YNi2Te3 (space group P21/m) by DFT-r2SCAN => D(E_F) with spin-orbit interaction 0.76 per eV per atom
monoclinic Au3 Cr1 Pd6 (space group P21/m, monoclinic) by DFT-r2SCAN => minimum chromium–palladium bond distance d_min 2.64 angstrom, minimum palladium–gold bond distance d_min 2.73 angstrom, minimum Pd–Pd interatomic distance 2.73 angstrom
bismuthinite (Bi2S3), temperature: 300 K by r2SCAN+rVV10 => κ_L along b 2.3 W/mK; vs measured: thermal conductivity 2 W/(m K)
CrSeTe (space group P3m1) by vdW-DF-cx => N(E) within ~0.2 eV of E_F 0.549 states/eV per atom, Fermi-surface average of v_F 4.303 10⁵ m/s, spin polarization around the Fermi energy 50.88 %, maximum local spin moment 2.894 μB
orthorhombic Ba1 Te3 (space group Pmma, orthorhombic) by r2SCAN+rVV10 => formation energy from the elements -1.02 eV per atom
hexagonal B1 Cd1 K1 O3 (space group P63/mmc, hexagonal) by DFT-r2SCAN => minimum boron–oxygen bond distance d_min 1.39 angstrom, minimum cadmium–oxygen bond distance d_min 2.32 angstrom, minimum potassium–oxygen bond distance d_min 2.72 angstrom
rhombohedral Bi1 Cd2 Ga1 O6 (space group R3, rhombohedral), fixed Mg2GaBiO6 cell by TPSSh => calculated energy band gap 1.49 eV
zincblende GaP (space group F-43m, cubic), N_P-Zn_Ga pair by DFT-HSE06 => binding energy of the complex (p-type limit, E_F = E_v, > 0 is attractive) 0.20 eV, binding energy of the complex (E_F = E_v + E_g/2, > 0 is attractive) 0.20 eV, binding energy of the complex (n-type limit, E_F = E_c, > 0 is attractive) 0.20 eV, binding energy of the complex (neutral defects, > 0 is attractive) 0.20 eV
Sr2AuUS5 (space group Cmc21) by DFT-r2SCAN => magnitude of the U spin magnetic moment with spin-orbit coupling 1.31 μB, net spin magnetic moment including spin–orbit interaction 1.20 μB per formula unit
monoclinic CH8N3O3P (space group P21, monoclinic) by r2SCAN+rVV10 => number of 2p electrons per carbon atom in filled states 1.8, band center ε_2p − E_VBM of occupied C states -5.79 eV, number of 1s electrons per hydrogen atom in filled states 0.5, band center ε_1s − E_VBM of occupied H states -6.61 eV, number of 3p electrons per phosphorus atom in filled states 1.5, band center ε_3p − E_VBM of occupied P states -5.29 eV
Si3Ge(110) [diamond structure (100)] covered by Bi(0001) by r2SCAN+rVV10 => minimum distance across the interface d_min 2.66 angstrom, interface dipole (ID) -0.21 eV
tetragonal Au1 In3 Zr4 (space group P4/mmm, tetragonal) by DFT-PBEsol => second-order elastic constant C33 157.7 GPa, second-order elastic constant C44 86.66 GPa, Poisson's ratio (Voigt–Reuss–Hill average) 0.294, aggregate compressional wave velocity V_P 4.469 km/s, transverse elastic wave velocity in the polycrystal 2.413 km/s, θ_D^el 292.2 K
trigonal O6 Pb1 Sn1 W1 (space group P-31c, trigonal) by r2SCAN shifted to the HSE06 gap => long-wavelength refractive index 2.22, electronic dielectric constant 4.91, RI at 589 nm 2.32, birefringence in the long-wavelength limit 0.031, double refraction for 589 nm light 0.017, direct-transition absorption onset at α = 1 × 10⁴ cm⁻¹ 3.59 eV
Ni2In3/InGaAs2(001) by r2SCAN with HSE06 band edges (remark: this method failed its lab check) => n-SBH -0.01 eV, p-SBH 0.53 eV
Tm/InP(100) by r2SCAN with HSE06 band edges (remark: this method failed a lab check: a barrier's change between two contacts on one III–V crystal; this method failed a lab check: a barrier's change between two nitrides or other such compounds on Si or Ge; 4f levels left out) => n-SBH -0.250 eV, p-SBH 1.59 eV
monoclinic Ca2 Ga1 In3 Te8 (space group Pm, monoclinic), ε_biax = +1.2% in the (010) plane by DFT-HSE06 => softest optical mode frequency at q = 0 (negative if unstable) 20.86 cm^-1
orthorhombic Ag2 Au8 Ta1 (space group Immm, orthorhombic) by DFT-r2SCAN => free-carrier plasma frequency 3.58 eV, rms Fermi velocity ⟨v_F²⟩^(1/2) 4.89 ×10⁵ m/s, electrical resistivity times electron MFP 20.8 ×10⁻¹⁶ Ω m², ħω_p,min 3.25 eV, ħω_p (max) 3.93 eV, electrical resistivity times electron mean free path (ρ·λ) for transport along the best axis 17.6 ×10⁻¹⁶ Ω m²
Bi2FeTiO6 (space group P1) by DFT-HSE06 => electronic dielectric constant 5.81, optical index n 2.41, birefringence δ 0.109, reflectance R (hν < E_g) 0.171, α_e 19.0 Å³ per formula unit
rhombohedral Ca1 Eu1 Se2 (space group R-3m, rhombohedral) by r2SCAN+rVV10 => saturation magnetic polarisation J_s 0.75 T, spin polarization at the Fermi level 99 %
monoclinic Ag5 Se6 Sn1 (space group C2/m, monoclinic) by DFT-r2SCAN => free-carrier plasma frequency 2.60 eV, rms Fermi velocity ⟨v_F²⟩^(1/2) 3.61 ×10⁵ m/s, electrical resistivity times electron MFP 28.0 ×10⁻¹⁶ Ω m², ħω_p,min 2.34 eV, ħω_p (max) 2.86 eV, electrical resistivity times electron mean free path (ρ·λ) for transport along the best axis 24.7 ×10⁻¹⁶ Ω m²
tetragonal In4 Mg1 Ti2 (space group I4/mmm, tetragonal) by DFT-r2SCAN => resistivity × MFP, worst axis 24.2 ×10⁻¹⁶ Ω m²
tetragonal Ga1 Hf1 Ni6 (space group P4/mmm, tetragonal) by DFT-r2SCAN => EFG V_zz (Hf) 3.41 ×10²¹ V/m², η_Q(Hf) 0.00, Hf quadrupolar coupling constant C_Q (absolute value) 278 MHz, highest Hf NQR frequency 59.5 MHz, EFG V_zz (Ga) -0.20 ×10²¹ V/m², η_Q(Ga) 0.00
LiIn3AlGeSb3 (space group Cm) by Meep, on r2SCAN with the gap of HSE06 => WGP ER (λ = 365 nm) 56.7 dB, wire-grid polarizer transmittance at 365 nm 57 %
rhombohedral La3 N2 (space group R-3m, rhombohedral) by r2SCAN+rVV10 => L* (CIELAB colour) 58, CIELAB red-green coordinate a* 9, b* coordinate in CIELAB colour space 5, colour coordinate C* (CIELAB) 11
amorphous Hf0.67Mg0.33OxNy (N/(N+O) = 0.13) by r2SCAN+rVV10 (remark: a learned potential made the glass; this method failed its lab check; its conductivities tend to be low) => vibrational thermal conductivity at 100 K in the Allen–Feldman model 0.387 W/mK, vibrational thermal conductivity at 150 K in the Allen–Feldman model 0.547 W/mK, vibrational thermal conductivity at 200 K in the Allen–Feldman model 0.670 W/mK, vibrational thermal conductivity at 250 K in the Allen–Feldman model 0.758 W/mK, vibrational thermal conductivity at 400 K in the Allen–Feldman model 0.900 W/mK, vibrational thermal conductivity at 500 K in the Allen–Feldman model 0.943 W/mK
triclinic Fe1 Np1 O6 Zn2 (space group P-1, triclinic) by r2SCAN+U => Fe atomic magnetic moment μ(Fe) 3.39 μB, Np atomic magnetic moment μ(Np) 1.14 μB
CdZnTeSe (space group R3m) by DFT-r2SCAN => G 20 GPa, Young modulus 52 GPa
rhombohedral Ag1 Bi6 Pt1 (space group R-3, rhombohedral) by r2SCAN+rVV10 => Pt 5d partial density of states at the Fermi level per eV per Pt atom 0.16, Ag 4d partial density of states at the Fermi level per eV per Ag atom 0.047, Bi 6s partial density of states at the Fermi level per eV per Bi atom 0.028, Bi 6p partial density of states at the Fermi level per eV per Bi atom 0.48
orthorhombic C1 Cr4 Cu2 N1 (space group Pmm2, orthorhombic), uniaxial strain ∥ [001]: -1.5% by DFT-PBEsol => total magnetic moment per atom 0.01 μB/atom
double perovskite NaPr2IrO6 by DFT-r2SCAN => mean Ir spin magnetic moment including the spin polarization it induces 2 μB
LaGaTiO5 (space group C2/c) by DFT-r2SCAN => mass density 5.47 g cm⁻³
rhombohedral ordered MgSe0.5S0.5 (space group R-3m, rhombohedral), (10-17) surface, terminated by a half layer of S, with Mg beneath by DFT-r2SCAN => Δz of surface S (positive away from the slab center) 0.13 angstrom